DFT results

Task: estimate the TM result for Ca3BeN2O (P4/mmm).
Answer: unit cell volume (Z = 1) 99.81 Å³

Task: estimate the SevenNet-l3i5 (machine-learned potential) result for IrMnMoSi (No. 216).
Answer: cell volume V 213.6 Å³ and number of formula units Z 4

Q: What does DFT (r2SCAN) give for Sn₅Fe₆ScGe (No. 187)?
A: The cell volume is 214.8 Å³, the number of formula units Z is 1 and the volume per atom is 16.52 Å³.

Task: estimate the r²SCAN+rVV10 result for InCd₂Te₂I₃ (No. 156).
Answer: conventional cell volume (8 atoms) 283.8 Å³

Task: estimate the DFT (r2SCAN) result for ZnBa₃O₄ (No. 167).
Answer: unit cell volume (hexagonal axes) 894.7 Å³ and number of atoms in the cell 48

Q: What does hybrid DFT (HSE06) give for Ga₂Ag₂Se₃Te (No. 5)?
A: The unit cell volume is 424.0 Å³ and the number of formula units Z is 2.

Q: What does DFT (r2SCAN) give for ZnHg₄SeTe₄ (No. 119)?
A: The unit cell volume (20 atoms) is 657.8 Å³.

Q: What does DFT (r2SCAN) give for ScMnMg₃N₄ (No. 12)?
A: The unit cell volume (Z = 4) is 419.8 Å³ and the volume per atom is 11.66 Å³.